r2SCAN meta-GGA gives In3Ga9Al2 (Immm) an ε2^inter(0.5 eV) of 225, an ε2^inter(0.75 eV) of 143, an ε2^inter(1 eV) of 113, an ε2^inter(1.25 eV) of 91, an ε2^inter(1.5 eV) of 64 and an ε2^inter(2 eV) of 28. r2SCAN meta-GGA predicts that Ti2Pd2GaBi (I-42d, No. 122) has a one-dimensional rms displacement of Ti atoms at 298 K of 0.078 Å, a one-dimensional rms displacement of Pd atoms at 298 K of 0.077 Å, a one-dimensional rms displacement of Ga atoms at 298 K of 0.083 Å and a one-dimensional rms displacement of Bi atoms at 298 K of 0.076 Å. r²SCAN+U gives Ca3Co2O7 (Cc, No. 9) a modulus of rigidity (G) of 63.5 GPa, an elastic modulus (E) of 165 GPa, a lateral contraction ratio ν of 0.30, a mass density of 4.35 g/cm^3, an inverse volume compressibility of 131 GPa and an elastic anisotropy index Aᵁ of 0.63. r2SCAN meta-GGA predicts that double perovskite Sr2YBiO6 has a Bader volume averaged over Sr sites of 16.9 Å^3, a Bader volume averaged over Y sites of 12.1 Å^3, a Bader volume averaged over Bi sites of 12.3 Å^3 and a Bader volume averaged over O sites of 15.1 Å^3.